Simulation summary

crystal & space group & functional & result \\
\hline
MgFeScO4 & Imma, #74 & r2SCAN+U & centroid of the Mg-projected phonon DOS 331 cm^-1; centroid of the Fe-projected phonon DOS 264 cm^-1; centroid of the Sc-projected phonon DOS 296 cm^-1; centroid of the O-projected phonon DOS 440 cm^-1 \\
La2ZnZrO6 & R-3 & HSE06 & theoretical minimum direct band gap 5.71 eV; theoretical energy gap including spin-orbit interaction 5.71 eV \\
RbYbZrF7 & Cmcm, #63 & r²SCAN & zirconium 4d occupation number per atom 1.5; Zr 4d-band center vs. VBM (occupied states) -9.40 eV; fluorine 2p occupation number per atom 5.6; F 2p-band center vs. VBM (occupied states) -8.43 eV \\
Sc5Sb & Cmmm & r²SCAN & volume-specific absorption cross-section σ_abs/V of a small sphere in H₂O (400–700 nm) 20 μm²/μm³; volume-specific absorption cross-section σ_abs/V of a small sphere in H₂O (700–1350 nm) 7.5 μm²/μm³ \\